{"compound": "Ti2HoKO6", "space_group": "Pmn2_1, No. 31", "method": "r²SCAN", "remark": "without LO-TO splitting", "maximum zone-center phonon frequency (no LO-TO splitting) [cm-1]": 798}
{"compound": "RbBiF6", "space_group": "R-3", "method": "r²SCAN", "remark": "without LO-TO splitting", "maximum zone-center phonon frequency (no LO-TO splitting) [cm-1]": 553}
{"compound": "Pb2BaF6", "space_group": "I4/mmm, No. 139", "method": "r²SCAN", "remark": "without LO-TO splitting", "maximum zone-center phonon frequency (no LO-TO splitting) [cm-1]": 333}
{"compound": "MoVSi", "space_group": "F-43m, No. 216", "method": "PET-OMat-S (machine-learned potential)", "remark": "without LO-TO splitting", "maximum zone-center phonon frequency (no LO-TO splitting) [cm-1]": 255}
{"compound": "AlB2-type HfB2", "space_group": "P6/mmm", "method": "GGA-PBEsol", "remark": "without LO-TO splitting", "maximum zone-center phonon frequency (no LO-TO splitting) [cm-1]": 825}
{"compound": "Be2CaSb2", "space_group": "P-3m1, No. 164", "method": "GGA-PBEsol", "remark": "without LO-TO splitting", "maximum zone-center phonon frequency (no LO-TO splitting) [cm-1]": 416}
{"compound": "TiZnHo2O6", "space_group": "Pmc2_1, No. 26", "method": "r²SCAN", "remark": "without LO-TO splitting", "maximum zone-center phonon frequency (no LO-TO splitting) [cm-1]": 763}
{"compound": "PbKAs", "space_group": "P6_3/mmc, No. 194", "method": "PET-OMAD-S (machine-learned potential)", "remark": "without LO-TO splitting", "maximum zone-center phonon frequency (no LO-TO splitting) [cm-1]": 130}